La2PdCu3P4 [P-4m2] / r2SCAN meta-GGA (remark: metallic, and in good metals electrons carry most of the heat) / bulk/shear modulus ratio: 2.85 / speed of sound (longitudinal): 5.02 km/s / shear wave velocity: 2.45 km/s / Debye velocity: 2.76 km/s / Debye characteristic temperature: 319 K / minimum lattice thermal conductivity: 0.83 W/m-K
ordered Cu2In0.5Ga0.5 [F-43m, no. 216] / r2SCAN meta-GGA (remark: metallic, and in good metals electrons carry most of the heat) / bulk/shear modulus ratio: 2.45 / speed of sound (longitudinal): 4.64 km/s / shear wave velocity: 2.39 km/s / Debye velocity: 2.67 km/s / Debye characteristic temperature: 332 K / minimum lattice thermal conductivity: 0.91 W/m-K
In2Sn4Sr3 [C2/m, no. 12] / r2SCAN meta-GGA (remark: metallic, and in good metals electrons carry most of the heat) / bulk/shear modulus ratio: 1.96 / speed of sound (longitudinal): 3.38 km/s / shear wave velocity: 1.86 km/s / Debye velocity: 2.08 km/s / Debye characteristic temperature: 195 K / minimum lattice thermal conductivity: 0.39 W/m-K
Al3Ir4Sc [P4/mmm, no. 123] / r2SCAN meta-GGA (remark: metallic, and in good metals electrons carry most of the heat) / bulk/shear modulus ratio: 2.10 / speed of sound (longitudinal): 5.35 km/s / shear wave velocity: 2.89 km/s / Debye velocity: 3.22 km/s / Debye characteristic temperature: 396 K / minimum lattice thermal conductivity: 1.1 W/m-K